Simulation summary

compound	symmetry	method	remark	result
Cs$_{2}$MnO$_{2}$	Ibam	r2SCAN+U	-	maximum magnetic moment on an individual atom 3.94 μB; μ_0M_s 0.00 T; energy by which FM order is favored over the best competing order -116 meV per magnetic atom
CsMnO$_{2}$	Pbca	r2SCAN+U	-	maximum magnetic moment on an individual atom 3.41 μB; μ_0M_s 0.61 T; unsigned degree of spin polarisation at E$_{F}$ 100 %; energy by which FM order is favored over the best competing order 23 meV per magnetic atom
GdTaB4	Pbam	r2SCAN	the magnetic order is undecided	maximum magnetic moment on an individual atom 6.97 μB; μ_0M_s 1.22 T; unsigned degree of spin polarisation at E$_{F}$ 13 %; energy by which FM order is favored over the best competing order 2 meV per magnetic atom
Fe$_{5}$HfSb$_{4}$Ta$_{3}$	R3m	r2SCAN	-	maximum magnetic moment on an individual atom 2.28 μB; μ_0M_s 0.15 T; unsigned degree of spin polarisation at E$_{F}$ 75 %; energy by which FM order is favored over the best competing order 9 meV per magnetic atom